DFT results

MgZn3STe3 in Pm / DFT-r2SCAN / electron band mass: 0.18 m_0
Sr2BiV3O11 in P-1, interstitial H / DFT-HSE06 / (+/0) thermodynamic transition level above the valence band edge: 2.47 eV / (+/0) thermodynamic transition level below the conduction band edge: 1.58 eV